DFT results

Q: What does r²SCAN+rVV10 give for monoclinic UBi2Ag2S6 in C2/m?
A: The conduction-band effective mass along the [10−1] axis is 1.8 m_0, the electron m* (∥ b) is 2.7 m_0 and the electron effective mass at 6° from [101] is 3.1 m_0.

Task: estimate the r²SCAN result for tetragonal AuAg3Ba in I4mm.
Answer: reflectance at 450 nm 52 %, reflectance at 550 nm 59 %, reflectance at 633 nm 61 % and reflectance at 650 nm 62 %

Task: estimate the r²SCAN result for Ca3Pd9GeB2 in P-3m1.
Answer: volume per atom 17.0 A^3/atom

Task: estimate the GGA-PBEsol result for orthorhombic CaBaSi in Pnma.
Answer: Hill shear modulus 19.46 GPa, Hill-averaged Young's modulus 48.94 GPa, polycrystalline Poisson's ratio ν (Hill average) 0.258, aggregate compressional wave velocity V_P 4.075 km/s, transverse elastic wave velocity in the polycrystal 2.329 km/s and Debye temperature from elastic wave velocities 243.4 K

Q: What does r²SCAN give for WPd4Ag in Pmmm?
A: The interband ε_2 at 0.5 eV is 39, the interband ε_2 at 0.75 eV is 33, the interband ε_2 at 1 eV is 40, the interband ε_2 at 1.25 eV is 51, the interband ε_2 at 1.5 eV is 39 and the interband ε_2 at 2 eV is 28.

Q: What does r²SCAN + SOC give for electrons in CdCl2-type CdBr2 in R-3m?
A: The max. power factor/τ (T = 300 K) is 2.2 ×10¹⁰ W/(m K² s), the max. power factor/τ (T = 600 K) is 11 ×10¹⁰ W/(m K² s) and the max. power factor/τ (T = 900 K) is 26 ×10¹⁰ W/(m K² s).

Q: What does r²SCAN give for orthorhombic YSrSi3 in Cmcm?
A: The L* value is 67, the a* value is 11, the CIELAB b* is -1 and the C* (CIELAB color) is 11.

Task: estimate the HSE06 with r²SCAN's spin-orbit shift result for a bilayer with WSe2 on top of In2Se3-oct (remark: unreliable, as it has next to no gap).
Answer: calculated band gap E_g of In2Se3-oct 1.504 eV and calculated band gap E_g of WSe2 1.720 eV

Task: estimate the r²SCAN+rVV10 result for Na2MnF6 in P-31m (spins ferromagnetic).
Answer: volume per atom 12.0 A^3/atom

Task: estimate the r²SCAN result for Fe4Pd4Pt in I4/mmm.
Answer: crystallographic density D_x 11.2 g/cm3

Q: What does a learned potential give for amorphous As27Ge7Se56.1Te9.9?
A: The dens. is 4.348 g/cm3, the total atomic number density is 31.836 atoms/nm³ and the mean number of nearest neighbours per atom is 2.423.

Q: What does HSE give for Al on Zr's site in monoclinic ZrO2 in P21/c (remark: further charges may be stable)?
A: The (2+/+) CTL above the VBM is 0.69 eV, the (2+/+) CTL below the CBM is 4.52 eV, the (+/−) CTL above the VBM is 0.92 eV and the (+/−) CTL below the CBM is 4.28 eV.

Q: What does r²SCAN+rVV10 give for triclinic C17H38N4O3 in P1?
A: The ΔE_f is -0.22 eV/atom.

Task: estimate the PET-MAD-S 1.6 (machine-learned potential) result for Zr3TiO8 in I-42m (+0.8% biaxial strain in the (001) plane).
Answer: ΔE vs. the undeformed cell 2.236 meV per atom and average in-plane normal stress (+ tensile, − compressive) 3.975 GPa

Q: What does r²SCAN give for triclinic Ca8Nb7VO32 in P1?
A: The shear modulus G is 38 GPa and the elastic modulus is 102 GPa.

Q: What does r²SCAN + SOC give for monoclinic Cs2S2O7 in C2/c?
A: The energy separation of the spin-split valence bands is 0.00 meV, the spin-splitting coefficient α_VB is 0.00 eV Å, the spin-orbit-induced spin splitting in the conduction band is 0.00 meV and the conduction-band spin-splitting coefficient α is 0.00 eV Å.